DFT results

LuSiGeNbO8 (I-4m2), at 2 GPa | HSE06+D3(BJ)-ATM | computed bandgap energy: 4.44 eV
HfZr₂NbN₄ (P6̄m2) | DFT-PBE | N(E) within ~0.2 eV of EF: 0.361 states/eV per atom
HfAs (P63/mmc) | r2SCAN+rVV10 | calculated density: 10.53 g/cc | E_hull (compound itself excluded from the hull): 41 meV/atom | cohesive energy: 6.01 eV atom⁻¹ | density of states at the Fermi level: 0.46 per eV per atom
HgGa2O4 (Fd-3m) | r2SCAN+rVV10 | calculated density: 8.24 g/cc | E_hull (compound itself excluded from the hull): 42 meV/atom | cohesive energy: 4.22 eV atom⁻¹
Cs₂Nb₂Se₅S (P2₁) | r2SCAN+rVV10 | enthalpy of formation: -1.20 eV atom⁻¹
LaSi₂Ge₂ (P3̄m1) | MACE-MPA-0 (machine-learned potential) | lowest zone-centre optic mode frequency (negative when imaginary): 67.24 cm⁻¹
Lu₂Zr₃O₉ (P1̄) | DFT-r2SCAN | calculated density: 7.50 g/cc | E_hull (compound itself excluded from the hull): 20 meV/atom | cohesive energy: 7.44 eV atom⁻¹
Zn₂PBr (P3m1) | PBE+D3(BJ) (remark: doubtful) | Voigt–Reuss–Hill shear modulus: 12.14 GPa | Young's modulus (Voigt–Reuss–Hill average): 32.86 GPa | C11: 86.04 GPa | C12: 57.85 GPa | C13: 10.50 GPa | C33: 46.19 GPa
Sc₃Sn (Pm3̄m) | DFT-PBE | enthalpy of formation: -0.43 eV atom⁻¹
TaMo₂S₅Se, nanosheet | DFT-r2SCAN (remark: doubtful) | work function: 5.99 eV
H₈AsPF₂ (Cm) | DFT (LDA) (remark: doubtful: it includes the strain energy of another functional's geometry) | energy of mixing ΔE_mix (reference states: H₄PF and H₄AsF, both in space group P63mc): 0.263 meV/atom
HfTi₂C₃ (I4/mmm) | DFT-r2SCAN | lowest zone-centre optic mode frequency (negative when imaginary): 180.5 cm⁻¹
alpha-AlF3 (R-3c), at 2.5 GPa | PET-MAD-S 1.6+D3(BJ) (machine-learned potential) | lowest zone-centre optic mode frequency (negative when imaginary): 171.8 cm⁻¹ | isotropic average of the lattice thermal conductivity tensor at 300 K: 23.97 W/mK | lattice thermal conductivity perpendicular to the c axis at 300 K: 19.90 W/mK | lattice thermal conductivity κL along c at 300 K: 32.10 W/mK | average lattice thermal conductivity of the isotopically pure crystal at 300 K: 23.97 W/mK [lab value: AlF3 (phase not stated): thermal conductivity 0.31 W/(m K) (cross-plane, 0.194-0.544 um film on sapphire)]
CoRuAl₂ (P4/mmm), 1/1 superlattice | DFT-PBEsol | enthalpy of formation: -0.62 eV atom⁻¹
K₂Be₃S₄ (Ibam) | DFT-HSE06 | computed bandgap energy: 4.51 eV
Li₂O (lithium oxide) (Fm3̄m) | DFT-PBEsol | reciprocal of the direction-averaged inverse hole effective mass: 1.336 m_e